Q: What does DFT (r2SCAN) give for Al₂Rh (C2/m)?
A: The cell volume V (Z = 4) is 172.4 Å³ and the volume per atom is 14.37 Å³.

Q: What does DFT-PBEsol give for Sc₂Pd₂Ga (Immm)?
A: The cell volume V is 177.2 Å³ and the number of atoms in the cell is 10.

Q: What does PET-OMAD-S (machine-learned potential) give for Mo3O (P-31c)?
A: The cell volume V (Z = 4) is 208.3 Å³.

Task: estimate the DFT (r2SCAN) result for InSe (Pnnm).
Answer: cell volume V 222.0 Å³, number of formula units Z 4 and volume per atom 27.75 Å³

Task: estimate the DFT (r2SCAN) result for Ni26Rh2Pd6Pt43Zn (P3).
Answer: cell volume V 1093 Å³ and number of formula units Z 1

Q: What does mBEEF give for IrCuAl3 (I4mm)?
A: The cell volume V is 137.4 Å³ and the number of atoms in the cell is 10.

Task: estimate the hybrid DFT (HSE06) result for Hg₂Ge₂Bi₃As (C2).
Answer: cell volume V 509.1 Å³ and number of atoms in the cell 16

Q: What does DFT-PBEsol give for BaIrGa₂ (Cmmm)?
A: The cell volume V (Z = 4) is 364.3 Å³.

Task: estimate the DFT-PBEsol result for Pb₂HfTiO₆ (P4mm).
Answer: cell volume V 133.4 Å³ and number of formula units Z 1

Task: estimate the HSE06+D3 result for CuHgTeI (Pmma).
Answer: cell volume V (16 atoms) 481.9 Å³

Q: What does DFT-PBEsol give for AgOF (C2/m)?
A: The cell volume V is 171.0 Å³ and the number of atoms in the cell is 12.

Q: What does DFT-PBEsol give for Co₂NiAl (P4/mmm)?
A: The cell volume V (4 atoms) is 43.88 Å³.

Q: What does hybrid DFT (HSE06) give for Sr₃Ta₂O₈ (R3̄m)?
A: The cell volume V (hexagonal axes) is 619.3 Å³, the number of formula units Z is 3 and the volume per atom is 15.88 Å³.

Task: estimate the PET-OMAD-S (machine-learned potential) result for ZrWO₅ (Pmn2₁).
Answer: cell volume V (Z = 2) 200.2 Å³

Q: What does DFT (r2SCAN) give for Mg2Al2Te2S3 (P-3m1)?
A: The cell volume V (Z = 1) is 221.9 Å³.

Task: estimate the DFT-PBEsol result for Ba2BiTaO6 (R-3).
Answer: cell volume V (hexagonal axes) 466.7 Å³, number of formula units Z 3 and volume per atom 15.56 Å³

Q: What does r²SCAN+U give for MoIBr2 (Cmcm)?
A: The cell volume V (Z = 4) is 574.9 Å³ and the volume per atom is 35.93 Å³.

Q: What does DFT-PBEsol give for CoIr2 (P-3m1)?
A: The cell volume V is 39.00 Å³, the number of atoms in the cell is 3 and the volume per atom is 13.00 Å³.

Task: estimate the DFT-PBE result for frohbergite (FeTe₂).
Answer: cell volume V (6 atoms) 127.9 Å³

Task: estimate the DFT-PBEsol result for CaZrSn₂O₇ (C2).
Answer: cell volume V 335.4 Å³ and number of atoms in the cell 22

Task: estimate the LAK result for Ba₂₄Ca₂₄Mg₂₃Si₃P₄₆ (Cm).
Answer: cell volume V 6446 Å³, number of atoms in the cell 240 and volume per atom 26.86 Å³

Task: estimate the LAK result for GaSnTe₂ (P4/mmm).
Answer: cell volume V (4 atoms) 126.0 Å³ and volume per atom 31.51 Å³

Q: What does SCAN give for AgTe₂Se (I4/mmm)?
A: The cell volume V (8 atoms) is 202.4 Å³.

Task: estimate the DFT (r2SCAN) result for Cs₄KH₅ (R3̄m).
Answer: cell volume V (hexagonal axes) 909.2 Å³ and number of formula units Z 3

Q: What does mBEEF give for In₃GaSb₂As₂ (P3m1)?
A: The cell volume V is 243.1 Å³ and the number of formula units Z is 1.

Task: estimate the MACE-MPA-0 (machine-learned potential) result for La₂CoPtC (P4/mmm).
Answer: cell volume V 100.5 Å³ and number of formula units Z 1

Task: estimate the MS1 result for CaH4O2BrCl (Imm2).
Answer: cell volume V 329.8 Å³, number of formula units Z 2 and volume per atom 18.32 Å³

Q: What does HISS give for Ti₅Mo₄Ir (P4/mmm)?
A: The cell volume V (10 atoms) is 152.5 Å³.

Q: What does DFT-PBEsol give for HfZrAg (P4/mmm)?
A: The cell volume V is 121.5 Å³ and the number of formula units Z is 2.

Task: estimate the DFT (r2SCAN) result for BaRh3Sb2 (C2/m).
Answer: cell volume V 763.9 Å³ and number of atoms in the cell 36

Q: What does DFT (r2SCAN) give for BeAlSiPN₂ (Cc)?
A: The cell volume V is 273.0 Å³ and the number of atoms in the cell is 24.

Q: What does rev-vdW-DF2 give for MgTeMoO₆ (P2₁2₁2)?
A: The cell volume V (18 atoms) is 237.0 Å³.